Formula  Space group  Case  Method  Remark  Result  experiment
SrSbF5  Pbcm  -  DFT-HSE06  -  theoretical energy band gap 6.19 eV  -
Pd<sub>4</sub>BaO<sub>8</sub>  R-3m  -  SevenNet-l3i5 (machine-learned potential)  -  compression modulus 69 GPa  -
C<sub>6</sub>H<sub>6</sub>N<sub>4</sub>  P2<sub>1</sub>/c  -  r2SCAN with spin–orbit coupling  -  magnitude of the valence-band spin splitting 0.00 meV; valence-band spin-splitting coefficient α 0.00 eV Å; conduction band spin-splitting energy 0.00 meV; linear spin-splitting coefficient of the conduction band 0.00 eV Å  -
C<sub>18</sub>H<sub>16</sub>ClN<sub>2</sub>OP  P-1  -  r2SCAN+rVV10  -  average Bader charge of C -0.02 e; average Bader charge of H 0.10 e; average Bader charge of P 3.19 e; average Bader charge of O -1.53 e; average Bader charge of N -1.31 e; average Bader charge of Cl -0.27 e  -
Ga2TeSe2  I41md  Se vacancy, in the growth that favours it most  r2SCAN+rVV10 with HSE06 band edges  -  formation energy in the +2 charge state with the Fermi level at the valence band maximum 1.02 eV; formation energy in the +1 charge state with the Fermi level at the valence band maximum 2.23 eV; formation energy in the 0 charge state with the Fermi level at the valence band maximum 1.62 eV; formation energy in the -1 charge state with the Fermi level at the valence band maximum 3.27 eV; formation energy in the -2 charge state with the Fermi level at the valence band maximum 4.99 eV  -
NiZnSb<sub>2</sub>S<sub>5</sub>  Pbcm  -  r2SCAN+rVV10  -  D<sub>calc</sub> 4.83 g/cm^3; formation energy ΔE<sub>cp</sub> relative to the most competing phases 216 meV per atom; cohesive energy 3.36 eV atom⁻¹  -
Pu<sub>2</sub>Cs<sub>3</sub>Cl<sub>8</sub>  P-1  -  r2SCAN+rVV10 shifted to the HSE06 gap  -  theoretical E<sub>onset</sub> − E<sub>g</sub> 0.01 eV; α<sub>direct</sub> at λ = 589 nm 0.83 per μm  -
WMnB2  Amm2  -  DFT-r2SCAN  -  shear modulus μ 200 GPa; Young modulus 483 GPa; Poisson's ratio 0.21; D<sub>calc</sub> 11.3 g/cm^3; bulk modulus (K) 276 GPa; universal anisotropy factor A<sub>U</sub> 0.06  -
RhPtZnGa  F-43m  -  DFT-r2SCAN  -  volume per atom 13.8 Å^3/atom  -
rhombohedral LaCuO<sub>2</sub> (01-12) with a hexagonal Nd (0001) overlayer  -  -  r2SCAN+rVV10  -  minimum distance across the interface d<sub>min</sub> 2.28 Å; interface dipole potential 0.86 eV  -
La<sub>4</sub>Te<sub>3</sub>S<sub>4</sub>  C2/m  -  r2SCAN with spin–orbit coupling  -  Seebeck coefficient S of the undoped material at 900 K -894 μV/K  -
Cu<sub>2</sub>TlCsBrCl<sub>3</sub>  P1  -  DFT-r2SCAN  -  D<sub>calc</sub> 4.221 g/cm^3; average nearest-neighbour interatomic distance 2.421 Å; lattice parameter along the a axis 6.742 Å; lattice parameter b 6.777 Å; cell length c 7.012 Å; mean shortest distance from Cl to any other atom 2.120 Å  -
ZnHgS<sub>2</sub>  Cm  Hg<sub>i</sub>, in the growth that favours it most  r2SCAN with HSE06 band edges  further charges may be stable  formation energy in the +2 charge state with the Fermi level at the valence band maximum -0.46 eV; formation energy in the +1 charge state with the Fermi level at the valence band maximum 1.02 eV; formation energy in the 0 charge state with the Fermi level at the valence band maximum 2.54 eV  -
Ga<sub>8</sub>Pd<sub>3</sub>Y<sub>3</sub>  C2/m  -  DFT-r2SCAN  -  real part of the dielectric function at 633 nm -4.9; ε″(633 nm) 23  -
GaNiTe<sub>2</sub>  I-42d  -  r2SCAN+rVV10  -  modulus of the gallium nuclear quadrupole coupling e²Qq/h 0.853 MHz; highest nuclear quadrupole resonance frequency of gallium 0.427 MHz; main component V<sub>zz</sub> of the EFG tensor at Te -22.8 ×10²¹ V/m²; asymmetry parameter of the electric field gradient at Te 0.67  -
Cr<sub>8</sub>FeZn<sub>3</sub>Se<sub>16</sub>  R3m  -  DFT-r2SCAN  -  D<sub>calc</sub> 5.49 g/cm^3  -
Nd2Cu2O5  Pbam  -  r2SCAN+U  -  max. spin moment in a sphere (excl. 4f moments) 0.60 Bohr magnetons; energy of the lowest competing magnetic order relative to the lowest altermagnetic order -118 meV per magnetic atom  -
GaAuHf  P-6m2  -  DFT-r2SCAN  -  average Bader volume of Hf 14.5 Å³; average Bader volume of Au 23.8 Å³; average Bader volume of Ga 16.1 Å³  -
OsTaLiSi  F-43m  -  DFT-r2SCAN  -  first-neighbor distance r(Li–Si) 2.62 Å; first-neighbor distance r(Li–Ta) 2.62 Å; first-neighbor distance r(Ta–Os) 2.62 Å  -
zinc-blende indium phosphide  -  V<sub>In</sub>-C<sub>P</sub> associate  DFT-HSE06  C_P–v_In(+1) can rearrange into a lower defect; C_P–v_In can rearrange into a lower defect  metastable (2+/+) defect level above the top of the valence band 0.07 eV; metastable (2+/+) defect level below the bottom of the conduction band 1.28 eV  -
Y2Ag2Zn3  C2/m  -  DFT-r2SCAN  -  ρλ product along the least favorable axis 25.0 ×10⁻¹⁶ Ω m²  -
Al4CO4  Cmc21  O vacancy, site 4a at 0 0.2 0.84  r2SCAN with HSE06 band edges  -  number of unpaired spins in charge state +2 0.00; number of unpaired spins in charge state +1 1; number of unpaired spins in charge state 0 0.00; number of unpaired spins in charge state -1 1  -
La3Ni4Ga2  C2/m  +1.6% biaxial strain in the (100) plane  DFT-HSE06  -  D(E) averaged from about 0.2 eV below to about 0.2 eV above E<sub>F</sub> 0.516 states/eV per atom  -
lead(II) oxide  Pmn2<sub>1</sub>  -  r2SCAN and r2SCAN+rVV10  -  ε(0) 33.9  PbO (phase not stated): static permittivity = 25.9 (298 K, at 2 MHz)
Pm-3m LaZn(110) on Im-3m W(110)  -  -  r2SCAN+rVV10  -  W<sub>sep</sub> 3.39 J m⁻²; minimum distance across the interface d<sub>min</sub> 2.66 Å; contact potential difference -1.88 eV  -
Hg3TeS2  Cc  -  r2SCAN+rVV10  -  number of electrons in occupied 5d states per Hg atom 10; occupied Hg 5d band centre relative to E<sub>F</sub> -6.78 eV; number of electrons in occupied 5s states per Te atom 1.9; occupied Te 5s band centre relative to E<sub>F</sub> -11.14 eV; number of electrons in occupied 5p states per Te atom 4.8; occupied Te 5p band centre relative to E<sub>F</sub> -2.23 eV  -
Zn7S4Se3  R3m  -  DFT (LDA)  -  formation energy -0.82 eV atom⁻¹  -
PaGa<sub>2</sub>NaCl<sub>8</sub>  P2/m  -  r2SCAN+rVV10  -  first-neighbor distance r(Pa–Cl) 2.51 Å; first-neighbor distance r(Ga–Cl) 2.60 Å; first-neighbor distance r(Na–Cl) 2.78 Å  -
MoTa<sub>7</sub>  C2/m  -  DFT-r2SCAN  -  imaginary part of the interband dielectric function at 0.5 eV 95; imaginary part of the interband dielectric function at 0.75 eV 49; imaginary part of the interband dielectric function at 1 eV 23; imaginary part of the interband dielectric function at 1.25 eV 14; imaginary part of the interband dielectric function at 1.5 eV 11; imaginary part of the interband dielectric function at 2 eV 12  -
Ta3CoRu2  Cmmm  -  DFT-r2SCAN  -  total DOS at the Fermi energy calculated with SOC 0.72 per eV per atom; binding energy per atom relative to free atoms (SOC included) 6.87 eV atom⁻¹  -
CuCaP<sub>2</sub>  Fmm2  -  DFT-r2SCAN  -  Drude plasma frequency 3.50 eV; root-mean-square Fermi velocity 4.51 ×10⁵ m/s; ρλ 19.6 ×10⁻¹⁶ Ω m²; minimum plasma frequency 1.42 eV; ħω_p (max) 4.45 eV; ρ × λ (best axis) 13.6 ×10⁻¹⁶ Ω m²  -
Ag2HgGeS4  I-4  -  r2SCAN+rVV10  -  D<sub>calc</sub> 5.61 g/cm^3; formation energy ΔE<sub>cp</sub> relative to the most competing phases 5 meV per atom; cohesive energy 3.21 eV atom⁻¹  Ag2HgGeS4 (orthorhombic): density = 5.629 g/cm³ (calculated from X-ray cell)